Calculated properties

When Bi2KNaO8Ti2 [P21] is calculated with r2SCAN+rVV10, the cell volume is 384.7 Å³ and the number of formula units Z is 2. When In2Si2O7 [C2/m] is calculated with PBE, the cell volume is 273.2 Å³ and the number of formula units Z is 2.